DFT results

AM05 run on trivanadium silicide (Pm-3m) finished: unit cell volume = 50.96 Å³, number of atoms in the cell = 4
DFT-PBEsol run on Sr2Ni2Sn2N (C2/m) finished: unit cell volume = 290.8 Å³, number of atoms in the cell = 14, volume per atom = 20.77 Å³
r2SCAN+rVV10+SOC run on TaRe3 (P4/nmm) finished: unit cell volume (8 atoms) = 123.2 Å³
DFT-r2SCAN run on La8CoIrPd2 (P2/m) finished: unit cell volume (12 atoms) = 380.9 Å³
SevenNet-0 (machine-learned potential) run on potassium hexafluorotantalate(V) (P42/mcm) finished: unit cell volume (Z = 2) = 284.8 Å³
PET-OMAD-S (machine-learned potential) run on Cu2InScO4 (C2/m) finished: unit cell volume (Z = 2) = 210.2 Å³
r2SCAN+rVV10 run on MgBeTe2 (Pna21) finished: unit cell volume (Z = 4) = 439.7 Å³
DFT-PBE run on indium metal (Pm-3m) finished: unit cell volume = 29.17 Å³, number of atoms in the cell = 1
EAM (force field) run on Zr6Co4AgAu (I4/mmm) finished: unit cell volume = 424.8 Å³, number of formula units Z = 2
DFT-r2SCAN run on Sr3MgO4 (Pm-3m) finished: unit cell volume = 126.0 Å³, number of formula units Z = 1
DFT-PBEsol run on NbW (Cmmm) finished: unit cell volume = 65.62 Å³, number of atoms in the cell = 4
PET-OMAD-S (machine-learned potential) run on PdCuAg3Au3 (C2) finished: unit cell volume (Z = 2) = 253.2 Å³
rVV10 run on SnAsSe (Pnna) finished: unit cell volume (24 atoms) = 723.7 Å³
PET-OMat-S (machine-learned potential) run on BaMn3O4 (Cmmm) finished: unit cell volume (Z = 2) = 276.0 Å³
DFT-PBEsol run on 2H-zinc monoselenide finished: unit cell volume = 89.46 Å³, number of formula units Z = 2
PBE+D3(BJ) run on ZrSnS3Te (P3m1) finished: unit cell volume (12 atoms) = 289.2 Å³, volume per atom = 24.10 Å³